formula & symmetry & system & theory & ω at 50% κ$_{ph}$ accumulation [cm⁻¹] & ω at 90% κ$_{ph}$ accumulation [cm⁻¹] \\
\hline
V2Co2GaSb & I-42d & at 300 K & r2SCAN & 73 & 158 \\
Ti3GaC2 & P63/mmc & at 600 K & r2SCAN & 143 & 274 \\
chalcopyrite Sb$_2$SiZn & - & at 600 K & r2SCAN+rVV10 & 34 & 87 \\
orthorhombic AgHf$_2$O$_8$Te & Cmmm & at 300 K & r2SCAN & 73 & 207 \\
rhombohedral GdS$_2$Tl & R$\bar{3}$m & at 300 K & r2SCAN+rVV10 & 62 & 127 \\
orthorhombic Ag$_3$S$_2$Se$_2$V & Cmm2 & at 300 K & r2SCAN+rVV10 & 18 & 50 \\
antifluorite Rb2S & Fm-3m & at 300 K & r2SCAN+rVV10 & 41 & 72 \\
orthorhombic CdCu$_2$S$_2$SnTe$_2$ & Fmm2 & at 300 K & r2SCAN+rVV10 & 29 & 63 \\
monoclinic AlIn$_2$S$_6$Y & C2/c & at 300 K & r2SCAN+rVV10 & 31 & 102 \\
Ga2S3 & I41md & at 600 K & r2SCAN+rVV10 & 35 & 140 \\
triclinic CrF$_6$In$_2$ & P$\bar{1}$ & at 300 K & r2SCAN+U & 47 & 232 \\